With hybrid DFT (HSE06), we obtain for Mn2O7Sc2 (110) (space group Fd-3m, #227) (terminated by a half-occupied layer of O over a half-occupied layer of MnSc, a half-occupied layer of O and MnScO3, from the bulk band edges) a surface electron affinity χ of 4.61 eV. With HSE06 + SOC, we obtain for electrons in Ag2MgSnSe4 (space group I-42m) a S at carrier concentration 1e+18 cm⁻³ and T = 300 K of -247 uV/K, a S at carrier concentration 1e+19 cm⁻³ and T = 300 K of -92 uV/K and a S at carrier concentration 1e+20 cm⁻³ and T = 300 K of -26 uV/K. Calculations on Ba2Pd(AsO4)2 (space group C2/m) with hybrid DFT (HSE06) yield a computed Eg of 3.67 eV. With SOGGA11, we obtain for ClF2Na3 (space group P-3m1, #164) an electron band mass of 0.64 m_e. Calculations on CrRh2V (space group P4/mmm, #123) with DFT (r2SCAN) yield a ρλ along the worst axis of 11.7 ×10⁻¹⁶ Ω m². Calculations on LuNaO8S2 (space group P21/m, #11) with hybrid DFT (HSE06) yield a computed direct band gap of 7.94 eV and a computed band gap with SOC of 7.83 eV. Calculations on CaO6SrV2 (space group Pmc21, #26) with PBEsol+U yield a maximum squared thickness-shear coupling factor of 0.5 %, a maximum effective transverse piezoelectric coefficient e31,f of 0.98 C/m² and a maximum energy harvesting figure of merit of 1.7 GPa. With HSE06 + SOC, we obtain for n-type carriers in copper zinc germanium selenide (space group I-4, #82) a S at carrier concentration 1e+18 cm⁻³ and T = 600 K of -370 uV/K, a S at carrier concentration 1e+19 cm⁻³ and T = 600 K of -209 uV/K and a S at carrier concentration 1e+20 cm⁻³ and T = 600 K of -119 uV/K. Calculations on 1T-hafnium ditelluride (space group P-3m1, #164) with rev-vdW-DF2 yield a lowest optical phonon frequency at Γ (imaginary shown as negative) of 87.66 cm⁻¹. With r2SCAN+rVV10, we obtain for C6H6N4O4 (space group Cc, #9) a n(C 2p) per atom summed over filled states of 2.6, a VBM-referenced center of mass of the occupied C 2p partial DOS of -5.53 eV, a n(H 1s) per atom summed over filled states of 0.5, a VBM-referenced center of mass of the occupied H 1s partial DOS of -6.93 eV, a n(O 2p) per atom summed over filled states of 4.4 and a VBM-referenced center of mass of the occupied O 2p partial DOS of -4.11 eV. With r2SCAN+rVV10 with independent particles and HSE06's gap, we obtain for Ag2CdSiTe4 (space group I-42m, #121) a variation of the optical absorption onset with polarisation of 0.22 eV, a high-frequency dielectric constant ε∞ in the independent-particle approximation of 8.76, a photovoltaic efficiency limit for an absorber thickness of 500 nm of 30.1 % and an α(589 nm) of 14.36 per μm. Calculations on Ba2GaO6Sb (space group Fm-3m, #225) with MACE-MPA-0+D3(BJ) (machine-learned potential) yield a lowest optical phonon frequency at Γ (imaginary shown as negative) of 130.7 cm⁻¹. With r2SCAN+rVV10, we obtain for non-crystalline Te-As-Ge (32 at.% As and 31 at.% Ge, balance Te) (remark: a learned potential made the glass) a material density of 5.234 g/cm^3, a Young's modulus (Y) of 26.169 GPa, an average coordination number Z of 2.943, an average distance between bonded atoms of 2.582 angstrom and a formation energy per atom (E_form) of 0.077 eV/atom. Calculations on O15RaSr4Ti5 (space group P4/mmm, #123) with DFT (r2SCAN) yield a ΔE(VB1–VB2) of 0.00 eV. With DFT (r2SCAN), we obtain for GaHf4Ru5 (space group P4/mmm, #123) a principal EFG component Vzz at the Ga site of -4.17 ×10²¹ V/m², an asymmetry parameter of the electric field gradient at Ga of 0.00, a Ga NQCC (absolute value) of 17.3 MHz and a maximum gallium nuclear quadrupole resonance (NQR) frequency of 8.63 MHz. Calculations on Ca3AgSn12 (space group P4/mmm) with DFT (r2SCAN) yield a density of states at the Fermi level of 0.37 per eV per atom.